## F$_{3}$HO$_{2}$P$_{2}$ (space group P-1, triclinic)
r2SCAN+D4 results
unit-cell volume: 234.1 Å³
number of formula units Z: 2

## AlCo$_{3}$O$_{6}$ (space group R3, rhombohedral)
DFT (r2SCAN) results
conventional cell volume (hexagonal axes): 254.1 Å³
number of formula units Z: 3
volume per atom: 8.470 Å³

## diplatinum silicide (space group I4/mmm, tetragonal)
MACE-MPA-0 (machine-learned potential) results
remark: doubtful
unit cell volume (Z = 2): 93.68 Å³
volume per atom: 15.61 Å³

## lanthanum nitride (space group R3m, rhombohedral)
DFT (r2SCAN) results
unit cell volume (hexagonal axes, 6 atoms): 112.6 Å³

## BaIn$_{3}$Mg (space group I4mm, tetragonal)
MS-B86bl results
unit cell volume: 300.4 Å³
number of atoms in the cell: 10
volume per atom: 30.04 Å³

## GeNiSn$_{2}$Sr (space group I4mm, tetragonal)
DFT (r2SCAN) results
unit cell volume (10 atoms): 226.0 Å³

## AsPSb$_{2}$Sc$_{4}$ (space group P-3m1, trigonal)
SevenNet-0 (machine-learned potential) results
conventional cell volume: 179.6 Å³
number of formula units Z: 1

## ordered Sn$_{0.5}$Ge$_{0.5}$O$_{2}$ (space group Cmmm, orthorhombic)
mBEEF results
cell volume V: 128.6 Å³
number of atoms in the cell: 12
volume per atom: 10.72 Å³

## Ge$_{3}$Sn (space group C2/m, monoclinic)
GFN1-xTB (tight binding) results
unit cell volume: 417.4 Å³
number of formula units Z: 4

## BaFe$_{2}$O$_{2}$S$_{2}$ (space group Pmna, orthorhombic)
DFT (r2SCAN) results
cell volume V: 279.0 Å³
number of formula units Z: 2

## silver hexafluorophosphate (space group Fm-3m, cubic)
DFT (r2SCAN) results
volume of the conventional unit cell (Z = 4): 539.8 Å³

## Ba16HfOsW6O40 (space group P1)
DFT (r2SCAN) results
unit cell volume (64 atoms): 992.6 Å³